Simulation summary

Within DFT (r2SCAN), La$_{10}$Ge$_{4}$N$_{3}$ [I4/mmm] is found to have a CIELAB lightness L* of 73, a redness (a*) of -2, a b* (CIELAB color) of 3 and a CIELAB chroma C* of 3.
Within DFT (r2SCAN), the 193Ir nuclear gamma resonance (NGR) spectrum of IrY4SeS2 [No. 10] is found to have a chemical isomer shift of Ir relative to iridium metal of 3.31 mm/s.
Within hybrid DFT (HSE06), Mn$_{3}$S$_{2}$Se [P6$_{3}$mc] is found to have a net magnetization of 2.50 μB per atom.
LiSc$_{2}$RuO$_{6}$ [C2/m] was studied in DFT (PBEsol), where its average of the 5 shortest interatomic distances from the Sc site equals 2.080 Å.
BaNiIn [P$\bar{6}$m2] was studied in hybrid DFT (HSE06), where its density of states within about 0.2 eV of the Fermi energy equals 0.726 states/eV per atom and its mean carrier speed at the Fermi energy equals 4.495 10⁵ m/s.
rock-salt TlBr [Fm$\bar{3}$m] was studied in r2SCAN+rVV10, where its occupation n_6s per Tl atom equals 1.9, its centroid of the occupied Tl 6s PDOS (E$_{VBM}$ = 0) equals -3.94 eV, its occupation n_6p per Tl atom equals 0.8, its occupation n_4p per Br atom equals 5.4 and its centroid of the occupied Br 4p PDOS (E$_{VBM}$ = 0) equals -2.08 eV.
Within DFT (r2SCAN), ordered Sr$_{0.75}$Ca$_{0.25}$Zn [P4/mmm] is found to have a V$_{zz}$ at the Ca nucleus of 1.34 ×10²¹ V/m², a Ca quadrupolar asymmetry parameter η$_{Q}$ of 0.00, a magnitude of e²qQ/h at the Ca site of 1.33 MHz and a highest nuclear quadrupole resonance frequency of calcium of 0.284 MHz.
Ho$_{2}$Fe$_{2}$Si$_{2}$C [C2/m] was studied in DFT (r2SCAN) (remark: With all its spins parallel, the crystal lies 32 meV per spin above this order in r2SCAN, which is far less than in the model. So its spins don't follow the model, and none of these values can be relied on), where its paramagnetic Curie temperature θ$_{p}$ with 4f moments omitted equals -716 K.
Within DFT (r2SCAN), Hf$_{2}$CuGa$_{3}$ [Cm] is found to have an elastic constant C$_{44}$ of 102 GPa, an elastic constant C$_{55}$ of 65.4 GPa, an elastic constant C$_{66}$ of 93.4 GPa, an elastic constant C$_{15}$ of -5.7 GPa, an elastic constant C$_{25}$ of 5.8 GPa and an elastic constant C$_{35}$ of -2.8 GPa.
Sr$_{2}$Pd$_{3}$ [Immm] was studied in DFT (r2SCAN) (remark: metallic, and in good metals electrons carry most of the heat), where its κ$_{e}$ at 300 K (Wiedemann–Franz, PBEsol) equals 52 W/mK, its Pugh's ratio B/G equals 2.68, its longitudinal sound velocity v$_{L}$ equals 3.79 km s⁻¹, its S-wave velocity V$_{S}$ equals 1.89 km s⁻¹, its Debye-averaged speed of sound equals 2.12 km s⁻¹, its θ$_{Debye}$ equals 221 K and its minimum lattice thermal conductivity equals 0.52 W/mK.
Sr3Cu2Sn4 [C2/m] was studied in vdW-DF-cx, where its density of states within about 0.2 eV of the Fermi energy equals 0.493 states/eV per atom.
N2TeSe2 [C2/m] was studied in r2SCAN+rVV10, where its elastic constant C$_{11}$ equals 55.9 GPa, its elastic constant C$_{12}$ equals 15.4 GPa, its elastic constant C$_{13}$ equals 5.0 GPa, its elastic constant C$_{22}$ equals 55.1 GPa, its elastic constant C$_{23}$ equals 4.9 GPa and its elastic constant C$_{33}$ equals 10.4 GPa.